Task: estimate the r²SCAN+D4 result for barium thioaluminate (BaAl<sub>2</sub>S<sub>4</sub>) in I422, no. 97.
Answer: unit cell volume (14 atoms) 354.5 Å³

Q: What does r²SCAN give for CaKH<sub>3</sub> in Pnma, no. 62?
A: The unit cell volume is 350.6 Å³ and the number of atoms in the cell is 20.